| Crystal | Symmetry | System | Theory | μn at 300 K from AMSET [cm²/Vs] | AMSET electron mobility along the second-best axis at 300 K [cm²/Vs] | Relative contribution of polar optical phonons to electron scattering in the pure crystal at 300 K [%] | Electron POP scattering rate at 300 K (undoped crystal) [per ps] | Electron mobility at n = 10¹⁹ cm⁻³ and 300 K (AMSET) [cm²/Vs] | AMSET n-type conductivity at 300 K for n = 10¹⁹ cm⁻³ [S/cm] |
|---|---|---|---|---|---|---|---|---|---|
| N2SrZr | No. 166 | temperature: 300, bands: hse06, carriers: electrons, doping: 19 | AMSET without the carriers' screening of phonons (r2SCAN's bands fitted to HSE06's, with spin-orbit coupling) | 265 | 263 | 96 | 21.0 | 207 | 332 |